Simulation summary

Calculations on Pt<sub>2</sub>Sc<sub>2</sub>O<sub>7</sub> (Fd-3m) with DFT (r2SCAN) yield an EFG tensor eigenvalue V<sub>zz</sub> for Sc of -3.19 ×10²¹ V/m², a η of the EFG at Sc of 0.00, a Sc quadrupolar coupling constant C<sub>Q</sub> (absolute value) of 17.0 MHz and a highest ν<sub>NQR</sub>(Sc) of 3.64 MHz. Calculations on Ba<sub>2</sub>Sr (P-3m1) with DFT (r2SCAN) yield a plasma energy of 1.61 eV, a root-mean-square Fermi velocity of 2.69 ×10⁵ m/s and a product of resistivity and mean free path of 54.1 ×10⁻¹⁶ Ω m². Calculations on Ba2VS3F2 (Pnma) (at 600 K) with DFT (r2SCAN) yield a κ<sub>L</sub> ∥ a (within one 100 nm grain) of 1.2 W/(m·K), a phonon thermal conductivity in the b direction inside one 100 nm grain of 0.90 W/(m·K) and an intragrain lattice thermal conductivity along c for a grain size of 100 nm of 0.84 W/(m·K). With r²SCAN+rVV10, we obtain for CdZn<sub>6</sub>S<sub>7</sub> (R3m) a V/N of 20.1 Å³ per atom.